Computed values

compound	space group	theory	mean electron mass [m_e]
Sr6PN2F3	C2/m	r²SCAN	0.40